Formula; Space group; Theory; Remark; Total magnetic moment [μB per formula unit]
AlCr(BO3)2; R-3, No. 148; r2SCAN+U; the magnetic order is undecided; 3.0
CsCu2F4; I4_1/a, No. 88; r2SCAN meta-GGA; -; 1.00
RbKBr2; Fm-3m, No. 225; r2SCAN+rVV10; -; 0.00
KLiTe; P4/nmm, No. 129; r2SCAN meta-GGA; -; 0.00